Within PET-MAD-S 1.6 (machine-learned potential), RbCdYBr3Cl3 (space group P1) is found to have a cell volume of 317.5 Å³ and a number of atoms in the cell of 9.

Within SevenNet-l3i5 (machine-learned potential), CuTi2ZrO (space group I4/mcm) is found to have a unit-cell volume (Z = 4) of 287.4 Å³.

ZnHg2PbTe4 (space group P1) was studied in MACE-MPA-0 (machine-learned potential), where its unit-cell volume (Z = 2) equals 559.3 Å³.

Within DFT-r2SCAN, NaYTiO4 (space group Pbcm) is found to have a unit-cell volume of 348.3 Å³ and a number of atoms in the cell of 28.

NH6FeP2O6 (space group P63mc) was studied in r2SCAN+U+rVV10, where its unit cell volume (Z = 2) equals 312.6 Å³ and its volume per atom equals 9.770 Å³.

CuTbOSe (space group P4/nmm) was studied in DFT-r2SCAN, where its unit cell volume (8 atoms) equals 131.4 Å³.

Within DFT-r2SCAN, Hf2ZnGe2 (space group C2/m) is found to have a conventional cell volume of 345.4 Å³, a number of atoms in the cell of 20 and a volume per atom of 17.27 Å³.

Within DFT-PBE, Al6AsP2Sb3 (space group Cm) is found to have a unit cell volume (Z = 2) of 617.2 Å³ and a volume per atom of 25.72 Å³.

Within optB88-vdW, SiSe2 (space group Ibam) is found to have a unit cell volume of 339.1 Å³ and a number of atoms in the cell of 12.

Within r2SCAN+rVV10, Bi2Ag2La (space group Cmcm) is found to have a cell volume V of 516.8 Å³, a number of atoms in the cell of 20 and a volume per atom of 25.84 Å³.

Within PET-MAD-S 1.6 (machine-learned potential), Al3Ru2 (space group I4/mmm) is found to have a unit-cell volume (10 atoms) of 135.7 Å³.

BiLuLaLiO6 (space group P21) was studied in DFT-r2SCAN, where its unit-cell volume (Z = 2) equals 264.4 Å³.

Within DFT-r2SCAN, Ru3Sr2O10 (space group P-1) is found to have a unit cell volume (Z = 1) of 199.0 Å³.

Within DFT-r2SCAN, RuNb (space group Cmmm) is found to have a unit-cell volume of 63.11 Å³ and a number of atoms in the cell of 4.

Within vdW-DF2, Cd3Mg2Te5 (space group I-4m2) is found to have a unit cell volume of 772.2 Å³ and a number of formula units Z of 2.

fcc In was studied in DFT-PBE, where its unit cell volume equals 109.5 Å³ and its number of atoms in the cell equals 4.

Within DFT-r2SCAN, NbCo (space group Pm-3m) is found to have a unit-cell volume of 29.28 Å³ and a number of formula units Z of 1.

Within DFT-HSE06, AuHf4SiC2 (space group P-6m2) is found to have a conventional cell volume of 127.8 Å³ and a number of formula units Z of 1.

Ga4P3As (space group P-43m) was studied in DFT-PBEsol, where its volume of the conventional unit cell equals 165.5 Å³ and its number of atoms in the cell equals 8.

Te (space group Pm-3m) was studied in DFT-r2SCAN, where its volume of the unit cell equals 32.36 Å³ and its number of atoms in the cell equals 1.

Within r2SCAN0, smithsonite (ZnCO3) is found to have a unit cell volume (hexagonal axes, 30 atoms) of 276.0 Å³ and a volume per atom of 9.200 Å³.

Cu2CdSiSe3Te (space group Cm) was studied in DFT-HSE06, where its cell volume V equals 384.7 Å³ and its number of atoms in the cell equals 16.

Within DFT-PBEsol, Sn8AuCu (space group C222) is found to have a volume of the unit cell (20 atoms) of 482.1 Å³.

Ga4La3Ge4 (space group P2/m) was studied in DFT-r2SCAN, where its volume of the unit cell equals 259.8 Å³ and its number of formula units Z equals 1.

Pt2Bi2Te5 (space group P-3m1) was studied in rev-vdW-DF2, where its cell volume (Z = 1) equals 247.8 Å³ and its volume per atom equals 27.54 Å³.

Within DFT-PBEsol, CsN3 (space group R-3m) is found to have a unit cell volume (hexagonal axes) of 321.8 Å³ and a number of formula units Z of 3.

GaRhNb6 (space group Pm-3) was studied in DFT-r2SCAN, where its cell volume V equals 136.8 Å³ and its number of formula units Z equals 1.

Within r2SCAN+SOC, SnInAgS4 (space group I-4) is found to have a unit cell volume of 357.3 Å³, a number of formula units Z of 2 and a volume per atom of 25.52 Å³.

Within DFT-r2SCAN, InAu4 (space group C2/m) is found to have a volume of the conventional unit cell of 182.0 Å³, a number of atoms in the cell of 10 and a volume per atom of 18.20 Å³.

Within DFT-r2SCAN, Cu2RbI3 (space group Pnma) is found to have a conventional cell volume (Z = 4) of 829.9 Å³ and a volume per atom of 34.58 Å³.

Li5NaH4At2 (space group C222) was studied in DFT-PBEsol, where its unit cell volume equals 371.3 Å³, its number of atoms in the cell equals 24 and its volume per atom equals 15.47 Å³.

Within SevenNet-0+D3(BJ) (machine-learned potential), C22H14 (space group P-1) is found to have a unit cell volume (72 atoms) of 636.3 Å³.